Computed values

SevenNet-l3i5 (machine-learned potential) gives LuScTi2O7 (C2) a unit cell volume (22 atoms) of 305.6 Å³.